We ran DFT-r2SCAN on Rb₂CoF₄ in I4/mmm (no spin) and found that its density of states within about 0.4 eV of the Fermi energy is 0.301 states/eV per atom.

We ran DFT-PBEsol on TiPd₂Cd in P4/mmm (remark: without LO-TO splitting) and found that its highest phonon wavenumber at q = 0 (without LO–TO splitting) is 226 cm-1.

We ran DFT-HSE06 on a (001)-oriented surface of low-temperature triclinic iridium ditelluride (8.5 Å film) (remark: doubtful: it includes the strain energy of another functional's geometry) and found that its γ_surf is 0.71 J/m2.

We ran DFT-HSE06 on AcSeF in P4/nmm and found that its mean atomic volume is 22.6 Å³ per atom.